Simulation summary

Crystal	Space group	Theory	Result
NaAlSe2	I-42d, No. 122	PBEsol	cell volume (Z = 4) 412.5 Å³
ZnAl2O4 spinel	-	r²SCAN	unit cell volume (56 atoms) 527.0 Å³
Ba3BiO6	P2_1/c, No. 14	r²SCAN	cell volume V (Z = 2) 367.8 Å³
Ag2WS4	I-42m, No. 121	r²SCAN+rVV10	unit cell volume 335.3 Å³; number of atoms in the cell 14
rhombohedral KNbO3	R3m	HSE06	unit cell volume (hexagonal axes) 194.5 Å³; number of formula units Z 3
ScInO2ClBr	Pmm2, No. 25	LDA	cell volume V 113.4 Å³; number of formula units Z 1; volume per atom 18.89 Å³
Mn6CdO8	Fm-3m, No. 225	PBE+U	volume of the unit cell (Z = 4) 906.0 Å³
CoIr2S5	C2/c, No. 15	r²SCAN+rVV10	cell volume V (Z = 4) 508.8 Å³